Q: What does r2SCAN+rVV10 give for tetragonal barium bismuth fluoride (Ba5Bi3F) (I4/mcm, no. 140) (at 300 K)?
A: The median free path (heat carriers) is 8.1 nm, the median speed (heat carriers) is 1.4 km/s and the median lifetime (heat carriers) is 5.4 ps.

Q: What does PBEsol give for tetragonal dysprosium ruthenium boride (DyRu4B4) (I41/acd, no. 142)?
A: The phonon energy below which half of the resistivity at 77 K lies is 14 meV.